rMS-RPBEl predicts that Y$_2$IrRh (Fm$\bar{3}$m) has a unit-cell volume (Z = 4) of 320.3 Å³. r²SCAN+rVV10 gives Rb$_2$S$_3$ (Cmc2$_1$) a unit cell volume of 589.0 Å³ and a number of formula units Z of 4. r²SCAN+rVV10 gives PbC$_2$O$_4$·2H$_2$O (Pnma) a unit cell volume (Z = 4) of 541.8 Å³. PET-MAD-S 1.6 (machine-learned potential) gives ZrNiAuAl (P-3m1) a volume of the conventional unit cell of 131.9 Å³ and a number of formula units Z of 2. DFT-LDA predicts that FeB-type TiSi has a unit-cell volume (Z = 4) of 113.5 Å³. DFT (r2SCAN) gives ScNiSn (P$\bar{6}$2m) a unit-cell volume of 157.8 Å³ and a number of formula units Z of 3. hybrid DFT (HSE06) gives Zn3HgS4 (Cmmm) a unit cell volume of 284.9 Å³ and a number of formula units Z of 2. DFT (r2SCAN) predicts that La$_4$Hf$_3$O$_{12}$ (R$\bar{3}$) has a unit cell volume (hexagonal axes, Z = 3) of 779.2 Å³. DFT (PBE) gives RbSmMnS$_3$ (Cmcm) a unit cell volume (24 atoms) of 666.2 Å³. DFT (r2SCAN) gives Sc$_6$PdGa$_3$ (P2$_1$/m) a volume of the unit cell of 392.6 Å³, a number of atoms in the cell of 20 and a volume per atom of 19.63 Å³. MACE-MPA-0 (machine-learned potential) gives BaMgO2 (Pnma) a unit-cell volume (16 atoms) of 260.8 Å³. DFT (PBEsol) predicts that Mg$_3$ZnO$_4$ (P4/mmm) has a cell volume of 76.39 Å³ and a number of atoms in the cell of 8.